DFT results

Formula  Space group  Method  Remark  Result
Gd2In  #194  r2SCAN  -  maximum atomic magnetic moment μ_max 7.53 Bohr magnetons; μ_0M_s 2.06 T; absolute value of the spin polarization at E_F 39 %; E(lowest non-FM order) − E(FM) 5 meV per magnetic atom
Co8Pt  #162  r2SCAN  -  maximum atomic magnetic moment μ_max 2.00 Bohr magnetons; μ_0M_s 1.74 T; absolute value of the spin polarization at E_F 72 %; E(lowest non-FM order) − E(FM) 93 meV per magnetic atom
As2CoFeFr  #129  PBE  -  maximum atomic magnetic moment μ_max 1.74 Bohr magnetons; μ_0M_s 0.00 T; absolute value of the spin polarization at E_F 0.0 %; E(lowest non-FM order) − E(FM) -40 meV per magnetic atom
IMnNaO6  #148  r2SCAN  -  maximum atomic magnetic moment μ_max 2.46 Bohr magnetons; μ_0M_s 0.00 T; E(lowest non-FM order) − E(FM) -4 meV per magnetic atom
CrMn3N5W  #4  r²SCAN+rVV10  -  maximum atomic magnetic moment μ_max 3.67 Bohr magnetons; μ_0M_s 0.19 T; absolute value of the spin polarization at E_F 100 %; E(lowest non-FM order) − E(FM) -211 meV per magnetic atom
H6TcY2  #225  r2SCAN  the magnetic order is undecided  maximum atomic magnetic moment μ_max 0.08 Bohr magnetons; μ_0M_s 0.07 T; absolute value of the spin polarization at E_F 31 %; E(lowest non-FM order) − E(FM) 2 meV per magnetic atom
Cl5CsFe2O  #123  r²SCAN+U+rVV10  -  maximum atomic magnetic moment μ_max 3.54 Bohr magnetons; μ_0M_s 0.00 T; E(lowest non-FM order) − E(FM) -332 meV per magnetic atom
As2CoPa  #129  r2SCAN  the magnetic order is undecided  maximum atomic magnetic moment μ_max 1.29 Bohr magnetons; μ_0M_s 0.13 T; absolute value of the spin polarization at E_F 22 %; E(lowest non-FM order) − E(FM) 0.0 meV per magnetic atom